Calculations on MgHfWO6 [P42nm, No. 102] with r2SCAN meta-GGA yield a Kurtz–Perry effective second-harmonic generation coefficient dKP of 1.28 pm/V, a maximum second-order NLO coefficient d for co-polarized fundamental and SH waves of 2.68 pm/V and a Miller δ of 0.025 pm/V. Calculations on ZnTiN2 [P3m1, No. 156] with r2SCAN meta-GGA yield a Kurtz–Perry effective second-harmonic generation coefficient dKP of 25.9 pm/V, a maximum second-order NLO coefficient d for co-polarized fundamental and SH waves of 35.3 pm/V and a Miller δ of 0.028 pm/V. With r2SCAN meta-GGA, we obtain for Zn2BeO3 [Imm2, No. 44] a Kurtz–Perry effective second-harmonic generation coefficient dKP of 3.82 pm/V, a maximum second-order NLO coefficient d for co-polarized fundamental and SH waves of 6.71 pm/V and a Miller δ of 0.180 pm/V. Calculations on CaLa2HfO6 [R3, No. 146] with r2SCAN meta-GGA yield a Kurtz–Perry effective second-harmonic generation coefficient dKP of 1.33 pm/V, a maximum second-order NLO coefficient d for co-polarized fundamental and SH waves of 1.98 pm/V and a Miller δ of 0.042 pm/V. With r2SCAN meta-GGA, we obtain for CdZn4Se5 [I-4m2, No. 119] a Kurtz–Perry effective second-harmonic generation coefficient dKP of 21.8 pm/V, a maximum second-order NLO coefficient d for co-polarized fundamental and SH waves of 29.8 pm/V and a Miller δ of 0.133 pm/V. Calculations on MoTe2 [P-6m2, No. 187] with r2SCAN meta-GGA yield a Kurtz–Perry effective second-harmonic generation coefficient dKP of 4.69 pm/V, a maximum second-order NLO coefficient d for co-polarized fundamental and SH waves of 6.80 pm/V and a Miller δ of 0.002 pm/V. With r2SCAN meta-GGA, we obtain for CaTi2O5 [C2] a Kurtz–Perry effective second-harmonic generation coefficient dKP of 5.41 pm/V, a maximum second-order NLO coefficient d for co-polarized fundamental and SH waves of 11.4 pm/V and a Miller δ of 0.093 pm/V. Calculations on BaSrHfSnO6 [F-43m, No. 216] with r2SCAN meta-GGA yield a Kurtz–Perry effective second-harmonic generation coefficient dKP of 0.04 pm/V, a maximum second-order NLO coefficient d for co-polarized fundamental and SH waves of 0.05 pm/V, a refractive index n of 2.012 and a Miller δ of 0.001 pm/V. With r2SCAN meta-GGA, we obtain for Bi10Mo3O24 [C2, No. 5] a Kurtz–Perry effective second-harmonic generation coefficient dKP of 1.31 pm/V, a maximum second-order NLO coefficient d for co-polarized fundamental and SH waves of 2.35 pm/V and a Miller δ of 0.018 pm/V. With r2SCAN meta-GGA, we obtain for NaSb3F10 [P63, No. 173] a Kurtz–Perry effective second-harmonic generation coefficient dKP of 0.21 pm/V, a maximum second-order NLO coefficient d for co-polarized fundamental and SH waves of 0.39 pm/V and a Miller δ of 0.060 pm/V. Calculations on Rb2SnO2 [P212121, No. 19] with r2SCAN meta-GGA yield a Kurtz–Perry effective second-harmonic generation coefficient dKP of 1.56 pm/V, a maximum second-order NLO coefficient d for co-polarized fundamental and SH waves of 2.13 pm/V and a Miller δ of 0.095 pm/V. With r2SCAN meta-GGA, we obtain for Ag2MgSiSe4 [I-42m, No. 121] a Kurtz–Perry effective second-harmonic generation coefficient dKP of 8.30 pm/V, a maximum second-order NLO coefficient d for co-polarized fundamental and SH waves of 11.3 pm/V and a Miller δ of 0.057 pm/V. With r2SCAN meta-GGA, we obtain for monoclinic Cu2SiS3 [Cc] a Kurtz–Perry effective second-harmonic generation coefficient dKP of 58.6 pm/V, a maximum second-order NLO coefficient d for co-polarized fundamental and SH waves of 104 pm/V and a Miller δ of 0.168 pm/V. Calculations on Ca2MgSbAs [Cmc21, No. 36] with r2SCAN meta-GGA yield a Kurtz–Perry effective second-harmonic generation coefficient dKP of 7.59 pm/V, a maximum second-order NLO coefficient d for co-polarized fundamental and SH waves of 12.1 pm/V and a Miller δ of 0.019 pm/V. With r2SCAN meta-GGA, we obtain for NaZnSiO3(OH) [P212121] a Kurtz–Perry effective second-harmonic generation coefficient dKP of 0.08 pm/V, a maximum second-order NLO coefficient d for co-polarized fundamental and SH waves of 0.10 pm/V and a Miller δ of 0.018 pm/V. With r2SCAN meta-GGA, we obtain for Ag2HgSiSe3S [Cm] a Kurtz–Perry effective second-harmonic generation coefficient dKP of 60.6 pm/V, a maximum second-order NLO coefficient d for co-polarized fundamental and SH waves of 123 pm/V and a Miller δ of 0.169 pm/V.